Ba₃Ge₄Mn₂O₁₄ [C2]
functional: r2SCAN+U
energy of formation: -2.40 eV per atom